Simulation summary

[PET-MAD-S 1.6 (machine-learned potential)] ZrBrCl (P4/nmm): volume of the conventional unit cell = 137.6 Å³, number of atoms in the cell = 6
[MACE-MPA-0 (machine-learned potential)] TiWCr2C2 (P4mm): unit cell volume = 65.02 Å³, number of atoms in the cell = 6
[PBEsol] Pb3Cd2Te5 (R-3m): unit cell volume (hexagonal axes, Z = 3) = 918.8 Å³, volume per atom = 30.63 Å³
[vdW-DF] LaAgO (P4/nmm): unit cell volume (Z = 2) = 136.4 Å³
[MACE-MPA-0 (machine-learned potential)] HfCo6Ge4Si2 (P-6m2): cell volume (13 atoms) = 167.7 Å³, volume per atom = 12.90 Å³
[r2SCAN+U] Ba3WO6 (P2_1/c): volume of the conventional unit cell (40 atoms) = 652.4 Å³, volume per atom = 16.31 Å³
[r2SCAN] La2ZnScSe5 (Cmc2_1): cell volume (Z = 4) = 882.7 Å³
[r2SCAN] Ni4ZrTi3 (I4/mmm): conventional cell volume = 452.0 Å³, number of formula units Z = 4
[PET-MAD-S 1.6+D3(BJ) (machine-learned potential)] AlGaNb2O8 (Cm): unit cell volume = 288.8 Å³, number of formula units Z = 2, volume per atom = 12.03 Å³
[PBEsol] CSi3 (Cm): conventional cell volume (16 atoms) = 238.7 Å³
[r2SCAN+rVV10] Ba4AuBi2As2 (C2/m): unit cell volume (Z = 2) = 632.9 Å³
[PET-OMAD-S+D3(BJ) (machine-learned potential)] Zr3TeS5 (P31m): cell volume (Z = 1) = 197.0 Å³, volume per atom = 21.89 Å³
[r2SCAN+D3(BJ)] BrF3 (Cmc2_1): volume of the unit cell = 247.2 Å³, number of atoms in the cell = 16
[SCAN] HfSi2 (I4/mmm): cell volume V = 94.23 Å³, number of atoms in the cell = 6
[HSE06] Pt5Ni (Pm) (remark: doubtful): conventional cell volume (Z = 1) = 89.73 Å³, volume per atom = 14.96 Å³
[Stillinger-Weber (force field)] HgZn4SSe4 (I-4m2): unit cell volume = 464.4 Å³, number of formula units Z = 2